Simulation summary

Compound  Symmetry  System  Functional  Result  experiment
marcasite-type OsAs2  -  on the r2SCAN structure  G0W0 from HSE06  calculated band gap 1.10 eV  optical gap 0.9 eV (298 K, diffuse reflectance)
monoclinic C16H14Cu2I2N4S2  P21/c, no. 14  -  r2SCAN+rVV10 shifted to the HSE06 gap  refractive index extrapolated to infinite wavelength 1.99; ε∞ 3.94; n(589 nm) 2.08; optical birefringence (λ → ∞) 0.204; birefringence at 589 nm 0.199; E_onset (direct absorption, α = 1/μm) 2.58 eV  -
tetragonal thallium copper sulfide TlCu2S2  I4/mmm, no. 139  -  DFT (r2SCAN)  zz component of the Tl electric-field-gradient tensor in its principal axis system 0.51 ×10²¹ V/m²; Tl quadrupolar asymmetry parameter ηQ 0.00; zz component of the Cu electric-field-gradient tensor in its principal axis system 2.56 ×10²¹ V/m²; Cu quadrupolar asymmetry parameter ηQ 0.00; magnitude of the Cu quadrupole coupling constant 13.6 MHz; highest Cu NQR frequency 6.81 MHz  -
MgCd3Hg2S6  P3m1  -  hybrid DFT (HSE06)  cell volume per atom 25.2 Å³/atom  -